Computed values

Task: estimate the r2SCAN result for LaMg9Pt2 (I41/amd).
Answer: unscreened plasma energy of free electrons 2.89 eV, least unscreened plasma energy over polarisations 2.57 eV, lowest plasmon 11.06 eV, plasmonic quality −ε1/ε2 at 633 nm 0.88, sunlight absorbed by an opaque piece 30 % and daylight through a 10 nm film 30 %

Q: What does r2SCAN give for GaHf₂Ge₃ (Amm2)?
A: The unscreened plasma energy of free electrons is 4.21 eV, the least unscreened plasma energy over polarisations is 3.20 eV, the lowest plasmon is 18.19 eV, the sunlight absorbed by an opaque piece is 44 %, the daylight through a 10 nm film is 17 % and the width of hyperbolic range is 0.00 eV.

Task: estimate the r2SCAN+U result for V₆Li₂O₁₃ (C2/m).
Answer: unscreened plasma energy of free electrons 0.84 eV, least unscreened plasma energy over polarisations 0.17 eV, lowest plasmon 0.58 eV, width of clear window above plasmon 0.28 eV, sunlight absorbed by an opaque piece 81 % and daylight through a 10 nm film 76 %

Task: estimate the r2SCAN result for Al₂Cu₄Y₃ (C2/m).
Answer: unscreened plasma energy of free electrons 3.79 eV, least unscreened plasma energy over polarisations 2.96 eV, lowest plasmon 13.32 eV, plasmonic quality −ε1/ε2 at 633 nm 0.80, sunlight absorbed by an opaque piece 36 % and daylight through a 10 nm film 39 %

Task: estimate the r2SCAN result for Zn₁₆PdZr₂ (R3m).
Answer: unscreened plasma energy of free electrons 3.79 eV, least unscreened plasma energy over polarisations 3.73 eV, lowest plasmon 13.50 eV, sunlight absorbed by an opaque piece 42 %, daylight through a 10 nm film 24 % and width of hyperbolic range 0.00 eV

Task: estimate the r2SCAN result for InAgAu₂ (Fm3̄m).
Answer: unscreened plasma energy of free electrons 8.49 eV, plasmonic quality −ε1/ε2 at 633 nm 0.79, sunlight absorbed by an opaque piece 20 %, daylight through a 10 nm film 25 % and mean interband ε2 from 800 to 2500 nm 24

Q: What does r2SCAN give for Ba2Mg6AgGa (R-3m)?
A: The unscreened plasma energy of free electrons is 2.73 eV, the least unscreened plasma energy over polarisations is 2.16 eV, the lowest plasmon is 9.26 eV, the plasmonic quality −ε1/ε2 at 633 nm is 0.36, the sunlight absorbed by an opaque piece is 37 % and the daylight through a 10 nm film is 23 %.

Q: What does r2SCAN give for InPtMg₂Sr (I4mm)?
A: The unscreened plasma energy of free electrons is 5.61 eV, the least unscreened plasma energy over polarisations is 5.47 eV, the lowest plasmon is 10.40 eV, the plasmonic quality −ε1/ε2 at 633 nm is 1.2, the sunlight absorbed by an opaque piece is 29 % and the daylight through a 10 nm film is 42 %.

Task: estimate the r2SCAN result for AlGa₄In (C2/m).
Answer: unscreened plasma energy of free electrons 8.14 eV, least unscreened plasma energy over polarisations 6.97 eV, lowest plasmon 13.20 eV, plasmonic quality −ε1/ε2 at 633 nm 1.3, sunlight absorbed by an opaque piece 15 % and daylight through a 10 nm film 8 %

Q: What does r2SCAN give for Ag4Au4In (I4/mmm)?
A: The unscreened plasma energy of free electrons is 7.63 eV, the plasmonic quality −ε1/ε2 at 633 nm is 4.0, the sunlight absorbed by an opaque piece is 16 %, the daylight through a 10 nm film is 50 %, the width of hyperbolic range is 0.00 eV and the mean interband ε2 from 800 to 2500 nm is 28.

Q: What does r2SCAN give for ZnCuNi₂ (I4/mmm)?
A: The unscreened plasma energy of free electrons is 6.04 eV, the least unscreened plasma energy over polarisations is 5.66 eV, the lowest plasmon is 10.94 eV, the plasmonic quality −ε1/ε2 at 633 nm is 0.35, the sunlight absorbed by an opaque piece is 36 % and the daylight through a 10 nm film is 27 %.

Q: What does r2SCAN give for GaTi₃H (Pm3̄m)?
A: The unscreened plasma energy of free electrons is 2.68 eV, the lowest plasmon is 4.57 eV, the width of clear window above plasmon is 0.00 eV, the plasmonic quality −ε1/ε2 at 633 nm is 0.18, the sunlight absorbed by an opaque piece is 40 % and the daylight through a 10 nm film is 25 %.